Simulation summary

We ran r²SCAN+U on perovskite SmTiO3 and found that its T_C without 4f moments is 45 K, its mean-field transition temperature T_MF without 4f moments is 63 K, its Weiss constant θ without 4f-electron moments is 63 K, its spin wave (SW) bandwidth W_SW is 62 meV, its magnon stiffness is 86 meV Å² and its exchange stiffness is 0.57 pJ/m.